Simulation summary

With PET-MAD corrected by r2SCAN+rVV10, by thermodynamic integration, we obtain for Cd3ZnSe4 (P-43m) a m.p. calculated with a potential corrected by density functional theory of 1168 K, a ΔH_fus (DFT-corrected potential) of 113.6 kJ/mol and a volume change on melting (DFT-corrected potential) of -3.2 %.
Calculations on Mo3ReSi8 (C2/m) with PET-MAD corrected by r2SCAN, by thermodynamic integration yield a m.p. calculated with a potential corrected by density functional theory of 2038 K, a ΔH_fus (DFT-corrected potential) of 568 kJ/mol and a volume change on melting (DFT-corrected potential) of 15.4 %.
With PET-MAD corrected by r2SCAN, by thermodynamic integration, we obtain for YZn2 (Imma) a m.p. calculated with a potential corrected by density functional theory of 1437 K, a ΔH_fus (DFT-corrected potential) of 57.3 kJ/mol and a volume change on melting (DFT-corrected potential) of 4.4 %.
With PET-MAD corrected by r2SCAN, by thermodynamic integration, we obtain for Li15Au4 (I-43d) a m.p. calculated with a potential corrected by density functional theory of 557 K, a ΔH_fus (DFT-corrected potential) of 97 kJ/mol and a volume change on melting (DFT-corrected potential) of 5.3 %.